Computed values

Mn8Co2C in Pmmm | DFT-r2SCAN | formation energy relative to the convex hull 158 meV atom⁻¹ | cohesion energy 3.90 eV per atom | N(E_F) 0.65 per eV per atom | unrenormalised electronic heat capacity coefficient 16.9 mJ/(mol K²) | theoretical density 7.04 g/cm^3